formula & symmetry & theory & remark & result \\
\hline
MnRuNiAl & F-43m & AM05 & - & magnetic moment per formula unit 3.96 μB \\
Ca(OH)2·H2O & Pm & r2SCAN meta-GGA & - & magnetic moment per formula unit 0.00 μB \\
Mn2SnS4 & Cmmm & r2SCAN meta-GGA & - & net moment per formula unit 0.00 μB \\
AgFeOS & R3m & DFT (PBE) & another spin order may be lower & net moment 2.48 μB/formula unit \\
W2Mo2ReC5 & P-6m2 & DFT (PBE) & - & net magnetic moment 0.00 μB per formula unit \\
D022-Mn3Ga & I4/mmm & DFT (PBE) & - & magnetic moment 1.7 μB per formula unit \\
CuPdBr6 & C2/m & r2SCAN+rVV10 & - & total spin moment per formula unit 0.00 μB \\
AgZn4Te4Br & R3m & r2SCAN+rVV10 & - & net magnetic moment 0.00 μB/formula unit \\
Cs4Pu3O12 & I4/mmm & r2SCAN meta-GGA & - & total magnetic moment 0.00 μB per formula unit \\
CrBr2 & P42/mnm & vdW-DF2 & - & magnetic moment 4.00 μB per formula unit \\
CrNiC & Pnma & r2SCAN meta-GGA & the magnetic order is undecided & net magnetisation per formula unit 0.10 μB \\
Sc3Rh2Si3 & Cmcm & r2SCAN meta-GGA & - & magnetic moment per formula unit 0.00 μB \\
CaAl2O4 & P21/m & r2SCAN meta-GGA & - & total spin moment 0.00 μB/formula unit \\
NiPdAu & Cmcm & r2SCAN meta-GGA & - & net magnetisation 1.0 μB per formula unit \\
Hf3VSe8 & R-3m & DFT-LDA & doubtful & magnetic moment 1.12 μB per formula unit \\
UAg2Si2 & P4/nmm & mBEEF & another spin order may be lower & magnetic moment 2.73 μB/formula unit \\
FeCo5 & Cmmm & r2SCAN meta-GGA & - & magnetic moment 12.43 μB/formula unit \\
RaCrS2 & P4/nmm & DFT (PBEsol) & other calculations of this phase find no net moment & net magnetisation 3.98 μB per formula unit \\
BiCuVO6 & P-1 & r2SCAN+rVV10 & - & net magnetisation 0.00 μB per formula unit \\
AgSbTe & Pnma & r2SCAN+rVV10 & - & total spin moment 0.00 μB per formula unit \\
Co4Ni3Ru & P2/m & DFT (PBEsol) & another spin order may be lower & total magnetic moment 8.57 μB per formula unit \\
Sb2TeSe2 & R-3m & r2SCAN+D3 & - & magnetic moment 0.00 μB/formula unit \\
Mg2PtCd & Fm-3m & DFT (PBE) & - & total magnetic moment 0.00 μB/formula unit \\
FeCo2NiN & P4/mmm & DFT (PBEsol) & - & net magnetic moment 5.79 μB per formula unit \\